Calculated properties

When MnTa$_2$S$_6$ (space group P-1) is calculated with r2SCAN+rVV10, the magnetization M is 0.0 μB/atom.

We ran r2SCAN+rVV10 with HSE06 band edges on oxygen replacing nitrogen (O$_{N}$) in Sr$_3$BiN (space group Pm-3m) (optimal growth conditions for forming the defect) (remark: further charges may be stable; Its formation energy is below zero at every Fermi level, so either the crystal takes up this defect in bulk, or a competing phase that would limit it isn't listed) and found that its midgap formation energy is -0.67 eV.

When Pb$_3$CdS$_4$ (space group R-3m) is calculated with r2SCAN+rVV10, the incompressibility is 66 GPa.

We ran DFT-r2SCAN on MgPtTeO$_6$ (space group P-31c) (at a temperature of 600 K) and found that its median velocity of phonons carrying heat along the worst-conducting direction is 1.8 km s⁻¹ and its median lifetime of phonons carrying heat along the worst-conducting direction is 6.7 ps.

We ran RPA@r2SCAN on Ga$_2$Al$_2$N$_3$As (space group Cm) and found that its formation energy from the elements is -0.6 eV per atom.

We ran DFT-r2SCAN on V3CoRh2 (space group Cmmm) and found that its number of 3d electrons per vanadium atom in filled states is 3.9, its centroid of the occupied V 3d PDOS (E$_F$ = 0) is -2.01 eV, its number of 3d electrons per cobalt atom in filled states is 7.8, its centroid of the occupied Co 3d PDOS (E$_F$ = 0) is -2.33 eV, its number of 4d electrons per rhodium atom in filled states is 8.2 and its centroid of the occupied Rh 4d PDOS (E$_F$ = 0) is -3.34 eV.

When Ag$_3$NbSe$_2$S$_2$ (space group Cmm2) is calculated with r2SCAN+rVV10, the minimum niobium–sulfur bond distance d$_{min}$ is 2.33 Å, the minimum niobium–selenium bond distance d$_{min}$ is 2.49 Å and the minimum silver–sulfur bond distance d$_{min}$ is 2.50 Å.

When Ba$_7$AgBi$_2$O$_2$ (space group I4/mmm) is calculated with r2SCAN+rVV10, the electronic density of states N(E$_F$) with SO coupling is 0.16 per eV per atom.